Calculated properties

| crystal | space group | functional | optical reflectivity R at 450 nm [%] | optical reflectivity R at 550 nm [%] | optical reflectivity R at 633 nm [%] | optical reflectivity R at 650 nm [%] |
|---|---|---|---|---|---|---|
| Cu5Au6Ga | Immm | r²SCAN | 49 | 66 | 81 | 84 |